First-principles data

Within r²SCAN+rVV10 with HSE06 band edges, P4/mmm NbRu(111) on Pm-3m KTaO3(110) (remark: this method failed a lab check: a barrier's change between two metals on one substrate) is found to have a φ<sub>Bn</sub> of -0.181 eV and a φ<sub>Bp</sub> of 3.61 eV.

amorphous PYO4 on 4H-SiC was studied in r²SCAN with hybrid band edges (remark: a learned potential made the glass; this method failed a lab check: barrier for electrons), where its conduction band offset (insulator relative to the semiconductor) equals 2.54 eV.

a film of Nb (110) on LaOBr (001) was studied in r²SCAN+rVV10 with HSE06 band edges, where its φ<sub>Bn</sub> equals 1.15 eV.

a film of CuTe (001) on HoN (100) was studied in r²SCAN+rVV10 with HSE06 band edges (remark: this method failed a lab check: a barrier's change between two metals on one substrate; 4f levels left out), where its φ<sub>Bn</sub> equals 0.59 eV and its φ<sub>Bp</sub> equals 0.24 eV.

a film of NbIr (101) on rhombohedral Ga<sub>2</sub>O<sub>3</sub> (0001) was studied in r²SCAN+rVV10 with HSE06 band edges (remark: this method failed a lab check: a barrier's change between two metals on one substrate), where its φ<sub>Bn</sub> equals 0.923 eV and its φ<sub>Bp</sub> equals 3.71 eV.

Gd3Si5 on SiGe(110) was studied in r²SCAN with HSE06 band edges (remark: 4f levels left out), where its φ<sub>Bn</sub> equals 0.89 eV and its φ<sub>Bp</sub> equals 0.15 eV.

Within r²SCAN+rVV10 with HSE06 band edges, a film of MoSi<sub>2</sub> (001) on rhombohedral MoS<sub>2</sub> (0001) (remark: this method failed a lab check: a barrier's change between two metals on one substrate) is found to have a φ<sub>Bn</sub> of 0.605 eV and a φ<sub>Bp</sub> of 0.806 eV.

Within r²SCAN+rVV10 with HSE06 band edges, P42/mnm MoO2(001) on Pnma Mg2SiO4(010) (remark: this method failed a lab check: a barrier's change between two metals on one substrate) is found to have a φ<sub>Bn</sub> of 2.55 eV and a φ<sub>Bp</sub> of 4.23 eV.